Compound & Symmetry & Method & Cell volume [Å³] & Number of formula units Z \\
\hline
TiPtZn & Cmcm & DFT (r2SCAN) & 184.1 & 4 \\